{"formula": "CeCrSbO6", "sg": "P-31c", "xc": "r2SCAN+U", "unit cell volume (Z = 2) [Å³]": 225.5}
{"formula": "InGaAlN3", "sg": "Cm", "xc": "PET-MAD-S 1.6 (machine-learned potential)", "unit cell volume [Å³]": 294.8, "number of formula units Z": 4}
{"formula": "intermetallic NbMo2Al9", "sg": "Fmmm", "xc": "HISS", "unit cell volume (Z = 4) [Å³]": 718.8, "volume per atom [Å³]": 14.97}
{"formula": "intermetallic NiHg2CdPb2", "sg": "R-3m", "xc": "DFT (PBEsol)", "unit cell volume (hexagonal axes) [Å³]": 432.9, "number of atoms in the cell": 18}
{"formula": "tantalum tungsten sulfide (TaWS5)", "sg": "C2/c", "xc": "r2SCAN meta-GGA", "unit cell volume (28 atoms) [Å³]": 601.0, "volume per atom [Å³]": 21.46}
{"formula": "W3Si2Ge4", "sg": "C2", "xc": "SevenNet-0 (machine-learned potential)", "unit cell volume [Å³]": 267.3, "number of formula units Z": 2}
{"formula": "MnAgF6", "sg": "R-3", "xc": "SevenNet-l3i5 (machine-learned potential)", "unit cell volume (hexagonal axes) [Å³]": 339.9, "number of formula units Z": 3}
{"formula": "fcc zirconium", "xc": "r2SCAN meta-GGA", "unit cell volume [Å³]": 93.34, "number of atoms in the cell": 4}
{"formula": "Ge3Se2Te", "sg": "C2/c", "xc": "PET-MAD-S 1.6 (machine-learned potential)", "unit cell volume (24 atoms) [Å³]": 575.7}
{"formula": "Rb2PH2", "sg": "Cm", "xc": "r2SCAN meta-GGA", "unit cell volume [Å³]": 533.2, "number of formula units Z": 4}
{"formula": "Hf2VSe4Te2", "sg": "P3m1", "xc": "r2SCAN+rVV10", "unit cell volume (9 atoms) [Å³]": 231.6}
{"formula": "intermetallic CaTi2Ir2", "sg": "I4/mmm", "xc": "HSE06 hybrid DFT", "unit cell volume [Å³]": 192.7, "number of formula units Z": 2, "volume per atom [Å³]": 19.27}